| Formula | Space group | System | Method | Result |
|---|---|---|---|---|
| PbFCl-type bismuth oxybromide | - | for T = 600 K | r2SCAN+rVV10 | lattice thermal conductivity (κl) along [100] 2.3 W/m·K; phonon thermal conductivity along b 2.3 W/m·K |
| rubidium zinc antimonide (Rb4ZnSb2) | R-3m, no. 166 | for T = 300 K | r2SCAN+rVV10 | lattice thermal conductivity (κl) along [100] 0.84 W/m·K; phonon thermal conductivity along b 0.84 W/m·K; LTC along the c-axis 0.66 W/m·K |
| Ca2OTe | P4/nmm, no. 129 | for T = 600 K | DFT (r2SCAN) | lattice thermal conductivity 2.5 W/m·K; lattice contribution to thermal conductivity in the isotopically pure limit 2.5 W/m·K; lattice thermal conductivity at a crystallite size of 100 nm 2.1 W/m·K; lattice thermal diffusivity 1.4 mm²/s; isochoric heat capacity per unit volume 1.76 MJ/(m³ K); mode-heat-capacity-weighted average anharmonic linewidth as a percentage of frequency 5.2 |
| magnesium tungsten nitride (Mg3WN4) | Pmn2_1, no. 31 | for T = 600 K | DFT (r2SCAN) | lattice thermal conductivity 17 W/m·K; lattice contribution to thermal conductivity in the isotopically pure limit 17 W/m·K; lattice thermal conductivity at a crystallite size of 100 nm 9.1 W/m·K; lattice thermal diffusivity 5.7 mm²/s; isochoric heat capacity per unit volume 2.91 MJ/(m³ K); mode-heat-capacity-weighted average anharmonic linewidth as a percentage of frequency 1.6 |
| SiH | P-3m1, no. 164 | for T = 300 K | r2SCAN+rVV10 | lattice thermal conductivity 13 W/m·K; lattice contribution to thermal conductivity in the isotopically pure limit 13 W/m·K; lattice thermal diffusivity 8.9 mm²/s; isochoric heat capacity per unit volume 1.48 MJ/(m³ K) |
| Ba3LaInSe6 | R-3c | at 300 K | r2SCAN+rVV10 | lattice thermal conductivity 1.3 W/m·K; lattice contribution to thermal conductivity in the isotopically pure limit 1.3 W/m·K; lattice thermal conductivity at a crystallite size of 100 nm 1.0 W/m·K; lattice thermal diffusivity 0.97 mm²/s; isochoric heat capacity per unit volume 1.32 MJ/(m³ K); mode-heat-capacity-weighted average anharmonic linewidth as a percentage of frequency 2.2 |
| potassium iron sulfide (KFe2S3) | Cmcm, no. 63 | for T = 300 K | DFT (r2SCAN) | lattice thermal conductivity 1.1 W/m·K; lattice contribution to thermal conductivity in the isotopically pure limit 1.1 W/m·K; lattice thermal conductivity at a crystallite size of 100 nm 1.0 W/m·K; lattice thermal diffusivity 0.69 mm²/s; isochoric heat capacity per unit volume 1.63 MJ/(m³ K); mode-heat-capacity-weighted average anharmonic linewidth as a percentage of frequency 4.8 |
| lithium calcium aluminum nitride (LiCaAlN2) | P2_1/c, no. 14 | for T = 300 K | DFT (r2SCAN) | lattice thermal conductivity (κl) along [100] 9.2 W/m·K; phonon thermal conductivity along b 9.9 W/m·K; LTC along the c-axis 10 W/m·K |
| Cs2LiPO4 | Cmc21 | at 300 K | DFT (r2SCAN) | lattice thermal conductivity (κl) along [100] 1.8 W/m·K; phonon thermal conductivity along b 0.65 W/m·K; LTC along the c-axis 1.1 W/m·K |
| bartelkeite (PbFeGe3O7(OH)2·H2O) | - | for T = 300 K | r2SCAN+U | lattice thermal conductivity 2.2 W/m·K; lattice contribution to thermal conductivity in the isotopically pure limit 2.2 W/m·K; lattice thermal conductivity at a crystallite size of 100 nm 1.8 W/m·K; lattice thermal diffusivity 0.88 mm²/s; isochoric heat capacity per unit volume 2.53 MJ/(m³ K) |
| barium gallium aluminum sulfide (BaGaAlS4) | P4/nbm, no. 125 | for T = 600 K | r2SCAN+rVV10 | lattice thermal conductivity 2.2 W/m·K; lattice contribution to thermal conductivity in the isotopically pure limit 2.2 W/m·K; lattice thermal conductivity at a crystallite size of 100 nm 1.7 W/m·K; lattice thermal diffusivity 1.4 mm²/s; isochoric heat capacity per unit volume 1.58 MJ/(m³ K); mode-heat-capacity-weighted average anharmonic linewidth as a percentage of frequency 3.7 |
| aluminum vanadium oxide (AlVO3) | P2_1/m, no. 11 | for T = 600 K | r2SCAN+U | lattice thermal conductivity 11 W/m·K; lattice contribution to thermal conductivity in the isotopically pure limit 11 W/m·K; lattice thermal conductivity at a crystallite size of 100 nm 8.2 W/m·K; lattice thermal diffusivity 3.3 mm²/s; isochoric heat capacity per unit volume 3.44 MJ/(m³ K); mode-heat-capacity-weighted average anharmonic linewidth as a percentage of frequency 2.5 |
| barium tin sulfide (BaSnS2) | P2_1/c, no. 14 | for T = 300 K | r2SCAN+rVV10 | lattice thermal conductivity 1.3 W/m·K; lattice contribution to thermal conductivity in the isotopically pure limit 1.3 W/m·K; lattice thermal conductivity at a crystallite size of 100 nm 1.1 W/m·K; lattice thermal diffusivity 0.97 mm²/s; isochoric heat capacity per unit volume 1.36 MJ/(m³ K); mode-heat-capacity-weighted average anharmonic linewidth as a percentage of frequency 2.3 |
| double perovskite Ca2CrSbO6 | - | for T = 600 K | r2SCAN+U | lattice thermal conductivity 4.1 W/m·K; lattice contribution to thermal conductivity in the isotopically pure limit 4.1 W/m·K; lattice thermal conductivity at a crystallite size of 100 nm 3.3 W/m·K; lattice thermal diffusivity 1.2 mm²/s; isochoric heat capacity per unit volume 3.35 MJ/(m³ K); mode-heat-capacity-weighted average anharmonic linewidth as a percentage of frequency 3.7 |
| InAlO3 | P63/mmc | at 300 K | DFT (r2SCAN) | lattice thermal conductivity (κl) along [100] 30 W/m·K; phonon thermal conductivity along b 30 W/m·K; LTC along the c-axis 26 W/m·K |
| Ca2MnWO6 | P21/c | at 600 K | r2SCAN+U | lattice thermal conductivity (κl) along [100] 2.2 W/m·K; phonon thermal conductivity along b 2.1 W/m·K; LTC along the c-axis 2.2 W/m·K |